## La$_4$Mn$_5$Si$_4$O$_{22}$ (C2/m)
r2SCAN+U results
elastic tensor component C$_{44}$: 43.6 GPa
elastic tensor component C$_{55}$: 54.6 GPa
elastic tensor component C$_{66}$: 67.1 GPa
elastic tensor component C$_{15}$: 3.8 GPa
elastic tensor component C$_{25}$: 2.6 GPa
elastic tensor component C$_{35}$: 3.7 GPa